DFT results

formula, symmetry, functional, result
VPd2Ag, P4/mmm, DFT-PBEsol, cell volume V 58.39 Å³; number of formula units Z 1
B2 TlBr, -, BEEF-vdW, cell volume V 69.66 Å³; number of formula units Z 1; volume per atom 34.83 Å³